Within PBEsol, CaBr2Cl2 [P-1, No. 2] is found to have a calculated VBM–CBM gap of 2.38 eV. BiGa2Ag2 [I4/mmm, No. 139] was studied in r2SCAN, where its ratio of absorption cross-section to particle volume for a small sphere suspended in water at wavelengths of 400 to 700 nm equals 9.3 μm²/μm³ and its ratio of absorption cross-section to particle volume for a small sphere suspended in water at wavelengths of 700 to 1350 nm equals 2.8 μm²/μm³.